First-principles data

According to PET-OMat-S (machine-learned potential), C3 Ge1 Pb4 in P-4m2, tetragonal has a conventional cell volume of 179.4 Å³, a number of atoms in the cell of 8 and a volume per atom of 22.42 Å³. According to r²SCAN+rVV10, Ac1 Dy1 Rb2 Se4 in P2/m, monoclinic has a unit cell volume of 263.8 Å³ and a number of atoms in the cell of 8. At the r2SCAN level, Na2CuNbS4 in I-42m shows a cell volume of 382.8 Å³ and a number of atoms in the cell of 16. At the AM05 level, Al1 Cu4 In1 Sc6 in I4/mmm, tetragonal shows a unit cell volume of 426.3 Å³, a number of atoms in the cell of 24 and a volume per atom of 17.76 Å³. At the r2SCAN level, Be2 C2 U1 in P-3m1, trigonal shows a volume of the conventional unit cell of 51.55 Å³ and a number of formula units Z of 1. At the PBE level, Al1 Ni2 Tl1 in P4/mmm, tetragonal shows a unit cell volume (4 atoms) of 58.36 Å³. According to PET-MAD-S 1.6 (machine-learned potential), C5 Si4 Sn1 in R3m, rhombohedral has a cell volume V (hexagonal axes) of 344.3 Å³ and a number of formula units Z of 3. According to HSE06, Gd1 O3 Ti1 in Pnma, orthorhombic has a unit-cell volume (Z = 4) of 235.8 Å³.